Simulation summary

DFT-r2SCAN gives CoGe4La2Pd3 (P4mm, no. 99) a ħω_p of 3.81 eV, an RMS Fermi velocity of 4.12 ×10⁵ m/s, a resistivity–mean free path product (ρλ) of 14.9 ×10⁻¹⁶ Ω m², a min. plasma freq. of 2.12 eV, a plasma frequency along the direction where it is highest of 4.42 eV and a product of resistivity and electron mean free path along the most favourable axis of 11.3 ×10⁻¹⁶ Ω m².
DFT-r2SCAN gives La3NiPd2 (P21/m, no. 11) an abs. cross section per particle volume (small sphere in water, 400–700 nm) of 18 μm²/μm³ and an abs. cross section per particle volume (small sphere in water, 700–1350 nm) of 5.9 μm²/μm³.
DFT-r2SCAN gives N5Zr8 (P-4m2, no. 115) a ΔSC of 0.064 meV, a London penetration depth λL of 74 nm, a superconducting coherence length of 970 nm, a Sommerfeld constant γ including the electron-phonon factor (1 + λ) of 15 mJ/(K² mol of formula units), a N(EF) for both spins of 0.34 per eV per atom and an unscreened plasma energy ħω_pl of 3.2 eV.
BLYP predicts that CaO3Sr2 (Fddd, no. 70) (remark: doubtful: it includes the strain energy of another functional's geometry) has a formation energy of -3.2 eV per atom.
DFT-r2SCAN predicts that Ca3NiSr (Pm-3m, no. 221) has a L* (CIELAB colour) of 80, a color coordinate a* of 4, a b* of -4 and a C* (CIELAB color) of 5.
r2SCAN+rVV10 predicts that Ba2CaIn2As4 (C2/m) (at 600 K) has a 50% thermal conductivity accumulation frequency of 35 cm-1 and a 90% thermal conductivity accumulation frequency of 93 cm-1.
DFT-r2SCAN predicts that Ga2LaMg2 (P4/mmm, no. 123) has an interband contribution to ε2 at 0.5 eV of 52, an interband contribution to ε2 at 0.75 eV of 34, an interband contribution to ε2 at 1 eV of 22, an interband contribution to ε2 at 1.25 eV of 34, an interband contribution to ε2 at 1.5 eV of 27 and an interband contribution to ε2 at 2 eV of 13.
DFT-r2SCAN predicts that TaZr5 (Cm, no. 8) has an average volume per atom of 22 Å³ per atom.